[r2SCAN with spin–orbit coupling] Sc2Se3 in C2/m, free holes (remark: The undoped crystal's own electrons and holes change the coefficient by 10 μV/K or more up to 10¹⁸ per cm³ at 900 K, and the second set's often at heavier doping and lower temperature too. Those values hang on the gap, and on giving electrons and holes the same relaxation time. r2SCAN usually makes a gap too narrow. HSE06 gives these bands a gap of 1.24 eV): Seebeck coefficient at 900 K (doping 1e+18 per cm³) = 278 μV/K, Seebeck coefficient at 900 K (doping 1e+19 per cm³) = 394 μV/K, Seebeck coefficient at 900 K (doping 1e+20 per cm³) = 213 μV/K, Seebeck coefficient at 900 K (doping 1e+21 per cm³) = 85 μV/K
[r²SCAN] Ce8CoGa3 in P63mc: site moments (Co) = -0.12 μB, site moments (Ga) = -0.06 μB